Ag8In4Ga (space group Pmm2, No. 25) by r2SCAN => energy above the hull (EAH) 77 meV atom⁻¹, cohesion energy 2.70 eV atom⁻¹, DOS at the Fermi level 0.32 per eV per atom, bare Sommerfeld coefficient 9.8 mJ/(mol K²), density 9.04 g/cc
NaAc2MnO6 (space group P21/c) by r2SCAN+U => energy above the hull (EAH) 62 meV atom⁻¹, DOS at the Fermi level 0.65 per eV per atom, bare Sommerfeld coefficient 15.3 mJ/(mol K²), density 7.88 g/cc, formation energy with SOC -2.754 eV atom⁻¹
IrV2Se6 (space group P-1) by r2SCAN+rVV10 => energy above the hull (EAH) 40 meV atom⁻¹, cohesion energy 4.42 eV atom⁻¹, DOS at the Fermi level 0.27 per eV per atom, bare Sommerfeld coefficient 5.67 mJ/(mol K²), density 6.80 g/cc, formation energy with SOC -0.678 eV atom⁻¹
Zr3Te4S2 (space group P3m1, No. 156) by r2SCAN+rVV10 => energy above the hull (EAH) 13 meV atom⁻¹, cohesion energy 5.08 eV atom⁻¹, DOS at the Fermi level 0.12 per eV per atom, bare Sommerfeld coefficient 2.52 mJ/(mol K²), density 5.54 g/cc, formation energy with SOC -1.288 eV atom⁻¹
Cu8AlSi2 (space group Immm, No. 71) by r2SCAN => energy above the hull (EAH) 41 meV atom⁻¹, cohesion energy 4.09 eV atom⁻¹, DOS at the Fermi level 0.24 per eV per atom, bare Sommerfeld coefficient 6.3 mJ/(mol K²), density 7.28 g/cc
YbPt(CO3)2 (space group P-1, No. 2) by r2SCAN => energy above the hull (EAH) 137 meV atom⁻¹, cohesion energy 5.64 eV atom⁻¹, DOS at the Fermi level 0.48 per eV per atom, bare Sommerfeld coefficient 11.4 mJ/(mol K²), density 6.54 g/cc, formation energy with SOC -1.638 eV atom⁻¹
ScGa2 (space group P6/mmm, No. 191) by r2SCAN => energy above the hull (EAH) 12 meV atom⁻¹, cohesion energy 3.85 eV atom⁻¹, DOS at the Fermi level 0.37 per eV per atom, bare Sommerfeld coefficient 2.58 mJ/(mol K²), density 5.84 g/cc
SrNb4O6 (space group P4/mmm, No. 123) by r2SCAN => energy above the hull (EAH) 5 meV atom⁻¹, cohesion energy 6.69 eV atom⁻¹, DOS at the Fermi level 0.21 per eV per atom, bare Sommerfeld coefficient 5.4 mJ/(mol K²), density 6.54 g/cc
glassy Sb47Se29Te24 by r2SCAN+rVV10 (remark: a learned potential made the glass) => vibrational contribution to the entropy at 300 K 5.76 k_B per atom, ZPE 19.1 meV atom⁻¹
FeIr2Cu (space group R-3m, No. 166) by r2SCAN => energy above the hull (EAH) 76 meV atom⁻¹, cohesion energy 5.73 eV atom⁻¹, DOS at the Fermi level 0.83 per eV per atom, bare Sommerfeld coefficient 7.84 mJ/(mol K²), density 15.79 g/cc, formation energy with SOC -0.043 eV atom⁻¹
HfZrMoN2 (space group Cm, No. 8) by PBEsol+DMFT => linear specific heat coefficient γ 3.785 mJ/(mol K²)
Sc5HfN4 (space group C2/m) by r2SCAN => energy above the hull (EAH) 55 meV atom⁻¹, cohesion energy 6.27 eV atom⁻¹, DOS at the Fermi level 0.33 per eV per atom, bare Sommerfeld coefficient 7.7 mJ/(mol K²), density 5.46 g/cc, formation energy with SOC -1.706 eV atom⁻¹
Sc2Fe9Al8 (space group R-3m, No. 166) by r2SCAN => energy above the hull (EAH) 2 meV atom⁻¹, cohesion energy 4.47 eV atom⁻¹, DOS at the Fermi level 0.46 per eV per atom, bare Sommerfeld coefficient 20.5 mJ/(mol K²), density 5.04 g/cc
ScAl5 (space group Cmmm, No. 65) by r2SCAN => energy above the hull (EAH) 65 meV atom⁻¹, cohesion energy 3.92 eV atom⁻¹, DOS at the Fermi level 0.33 per eV per atom, bare Sommerfeld coefficient 4.74 mJ/(mol K²), density 2.96 g/cc
Ba2Ir12Si7 (space group P-6, No. 174) by r2SCAN => energy above the hull (EAH) 72 meV atom⁻¹, cohesion energy 6.45 eV atom⁻¹, DOS at the Fermi level 0.42 per eV per atom, bare Sommerfeld coefficient 21.0 mJ/(mol K²), density 14 g/cc, formation energy with SOC -0.603 eV atom⁻¹
Zr6MnSn2 (space group P-62m) by PBEsol+DMFT => linear specific heat coefficient γ 29.205 mJ/(mol K²)
TiSnS2Se2 (space group Cm, No. 8), -2.4% [010] uniaxial strain by PBEsol+DMFT => linear specific heat coefficient γ 2.718 mJ/(mol K²)
Sr4Pt (space group Pm-3m, No. 221) by r2SCAN => energy above the hull (EAH) 26 meV atom⁻¹, cohesion energy 3.01 eV atom⁻¹, DOS at the Fermi level 0.65 per eV per atom, bare Sommerfeld coefficient 7.70 mJ/(mol K²), density 4.07 g/cc, formation energy with SOC -0.413 eV atom⁻¹
CaMg2Sb2 (space group P-3m1, No. 164), under an applied pressure of 8 GPa by PBEsol => entropy at 298.15 K 159.90 J/(mol K)
Zr4PdSi (space group P4/mcc) by r2SCAN => energy above the hull (EAH) 32 meV atom⁻¹, cohesion energy 5.88 eV atom⁻¹, DOS at the Fermi level 0.64 per eV per atom, bare Sommerfeld coefficient 9.06 mJ/(mol K²), density 6.97 g/cc
Nb2Pd8In (space group C2/m, No. 12) by r2SCAN => energy above the hull (EAH) 88 meV atom⁻¹, cohesion energy 4.77 eV atom⁻¹, DOS at the Fermi level 0.56 per eV per atom, bare Sommerfeld coefficient 14.6 mJ/(mol K²), density 10.98 g/cc
Al4SiO8 (space group C2/m, No. 12) by harmonic phonons in HSE06 (as a correction to r2SCAN's) => HSE06 vibrational entropy S_vib at 298 K 140 J/(mol K), HSE06 harmonic constant-volume heat capacity CV at 298 K 199 J/(mol K), HSE06 ratio of the top to the bottom of the first phonon gap (1 if gapless) 1, maximum HSE06 phonon frequency at Γ (no NAC) 957 cm⁻¹, largest imaginary phonon frequency (HSE06, given as negative, 0 if none) 0 cm⁻¹, wavenumber of the lowest-lying q = 0 optical phonon at the HSE06 level (negative for an unstable mode) 182 cm⁻¹
Na3As (space group P63/mmc, No. 194) by PET-OMAD-S (machine-learned potential) => entropy at 298.15 K 160.04 J/(mol K); vs experimental value: standard entropy 130 J/(mol K) (single crystal, 298.15 K)
BaCo6Ga12 (space group R-3m, No. 166) by r2SCAN => energy above the hull (EAH) 92 meV atom⁻¹, cohesion energy 3.58 eV atom⁻¹, DOS at the Fermi level 0.47 per eV per atom, bare Sommerfeld coefficient 21.1 mJ/(mol K²), density 7.50 g/cc
Nb2NiPd (space group P4/mmm, No. 123) by r2SCAN => energy above the hull (EAH) 88 meV atom⁻¹, cohesion energy 5.60 eV atom⁻¹, DOS at the Fermi level 0.81 per eV per atom, bare Sommerfeld coefficient 7.64 mJ/(mol K²), density 9.65 g/cc
TiTe2 (space group R-3m) by PBEsol+DMFT => linear specific heat coefficient γ 4.026 mJ/(mol K²)
CrCdO6I (space group P-31m, No. 162) by PBEsol+DMFT => linear specific heat coefficient γ 52.506 mJ/(mol K²)
Ca3HfRh4 (space group P4/mmm, No. 123) by r2SCAN => energy above the hull (EAH) 61 meV atom⁻¹, cohesion energy 4.82 eV atom⁻¹, DOS at the Fermi level 0.40 per eV per atom, bare Sommerfeld coefficient 7.52 mJ/(mol K²), density 7.79 g/cc, formation energy with SOC -0.524 eV atom⁻¹
La2Ni3P4 (space group P-4m2, No. 115) by PBEsol+DMFT => linear specific heat coefficient γ 9.180 mJ/(mol K²)
Hf3RhCu2Al3 (space group P-62m) by r2SCAN => energy above the hull (EAH) 0.0 meV atom⁻¹, cohesion energy 5.41 eV atom⁻¹, DOS at the Fermi level 0.58 per eV per atom, bare Sommerfeld coefficient 12.24 mJ/(mol K²), density 9.55 g/cc, formation energy with SOC -0.618 eV atom⁻¹
AgP15 (space group P-1, No. 2) by r2SCAN+rVV10 => vibrational contribution to the entropy at 50 K 42 J/(mol K), vibrational contribution to the entropy at 100 K 115 J/(mol K), vibrational contribution to the entropy at 200 K 264 J/(mol K), vibrational contribution to the entropy at 298 K 387 J/(mol K), vibrational contribution to the entropy at 600 K 640 J/(mol K), vibrational contribution to the entropy at 1000 K 838 J/(mol K)
ZrVMo14 (space group Cmmm, No. 65) by r2SCAN => energy above the hull (EAH) 38 meV atom⁻¹, cohesion energy 5.59 eV atom⁻¹, DOS at the Fermi level 0.52 per eV per atom, bare Sommerfeld coefficient 19.5 mJ/(mol K²), density 9.77 g/cc